First-principles data

Au4BiIn2Sb [Cmme, #67] was studied in HSE06 (remark: doubtful: it includes the strain energy of another functional's geometry), where its energy relative to the Fmmm order equals 11.61 meV/atom.